Computed values

## BiCuP2Se6 [R-3], gap: HSE06, wavelength: 589, thickness: 500
r²SCAN+rVV10 with independent particles and HSE06's gap, at 589 nm results
refractive index n at 589 nm (below the direct band gap): 3.563
double refraction at 589 nm (if that is longer than the direct-gap wavelength): 0.697